Calculated properties

Calculations on Ni2TaTi3 (Fmm2) with DFT-r2SCAN yield a calculated bandgap of 0.00 eV.
Calculations on alpha-Zr2O(PO4)2 (C2/m) with DFT-HSE06 yield a calculated bandgap of 6.05 eV.
With DFT-r2SCAN, we obtain for Cs2Mo3O10 (C2/c) a calculated bandgap of 3.83 eV.
With DFT-HSE06, we obtain for a random alloy of Al0.5Rh1.5O3 (R-3c) a calculated bandgap of 2.90 eV.